Calculated properties

VCoNiZn [P4mm]
functional: r2SCAN meta-GGA
wavelength of the dip in R(λ): 560 nm
reflectance at the dip: 53 %

NbMn2Pt [P4/mmm]
functional: r2SCAN meta-GGA
wavelength of the dip in R(λ): 400 nm
reflectance at the dip: 53 %